Computed values

At the DFT-r2SCAN level, η-TiNi3 [P63/mmc, hexagonal] shows a unit cell volume of 181.9 Å³ and a number of formula units Z of 4. At the DFT-PBEsol level, K2MgCoH6 [P-3m1] shows a unit cell volume of 137.1 Å³ and a number of atoms in the cell of 10. At the DFT-r2SCAN level, Sr2PH [R-3m] shows a unit cell volume (hexagonal axes, Z = 3) of 319.6 Å³ and a volume per atom of 26.63 Å³. At the DFT-PBEsol level, cubic TaV3Mn4Co8 [Pm-3m, cubic] shows a unit cell volume (16 atoms) of 187.2 Å³. According to DFT-r2SCAN, ZrMo2Si6 [C222] has a unit cell volume of 257.9 Å³, a number of atoms in the cell of 18 and a volume per atom of 14.33 Å³. According to DFT-PBE, cubic Ti3NbN4 [Pm-3m, cubic] has a unit cell volume (8 atoms) of 79.40 Å³. At the DFT-r2SCAN level, orthorhombic cobalt sulfarsenide (CoAsS) [Pmn21, orthorhombic] shows a unit cell volume of 88.00 Å³ and a number of atoms in the cell of 6. According to r2SCAN+rVV10, orthorhombic Ac3BiSc2S6 [Cmc21, orthorhombic] has a unit cell volume of 1279 Å³ and a number of formula units Z of 4.